formula  space group  theory  result
Ge2SnS2Se4  P3m1  rev-vdW-DF2  cell volume V (9 atoms) 209.3 Å³; volume per atom 23.25 Å³
CuAlGeSe4  I-4, No. 82  r2SCANh  cell volume V 326.6 Å³; number of formula units Z 2; volume per atom 23.33 Å³
LiCdSeH  R-3m, No. 166  PET-OMat-S (machine-learned potential)  cell volume V (hexagonal axes, Z = 6) 465.2 Å³; volume per atom 19.38 Å³
NbCu  I4_1/amd, No. 141  DFT-PBEsol  cell volume V (Z = 4) 117.2 Å³
Ti2CO2  I-4m2, No. 119  DFT (LDA)  cell volume V 118.8 Å³; number of atoms in the cell 10
SrLi2Ag  Cmcm, No. 63  SOGGA  cell volume V (Z = 4) 402.9 Å³
Heusler MnFe2Si  -  DFT (LDA)  cell volume V 163.5 Å³; number of formula units Z 4
Ca3N2  C2/m, No. 12  DFT-r2SCAN  cell volume V (30 atoms) 513.6 Å³; volume per atom 17.12 Å³
Na3Cu3Se2S  Cmcm, No. 63  r2SCAN+rVV10  cell volume V (36 atoms) 675.7 Å³
Na2PbSnCl6  R3, No. 146  r2SCAN+rVV10  cell volume V (hexagonal axes, Z = 3) 828.0 Å³; volume per atom 27.60 Å³
CdZnSn2As4  I-4, No. 82  DFT-r2SCAN  cell volume V 428.9 Å³; number of atoms in the cell 16
FeNiPt6  P4/mmm, No. 123  DFT-r2SCAN  cell volume V 115.8 Å³; number of atoms in the cell 8; volume per atom 14.47 Å³
Pt5TlAs  P4/mmm, No. 123  DFT-r2SCAN  cell volume V 117.2 Å³; number of atoms in the cell 7
InOF  R-3m, No. 166  PET-OMAD-S (machine-learned potential)  cell volume V (hexagonal axes) 213.7 Å³; number of atoms in the cell 18
Sr3Ir4Zn4  I-43m, No. 217  DFT-r2SCAN  cell volume V (22 atoms) 467.9 Å³
RhIr3  Cmmm, No. 65  BEEF-vdW  cell volume V 116.3 Å³; number of atoms in the cell 8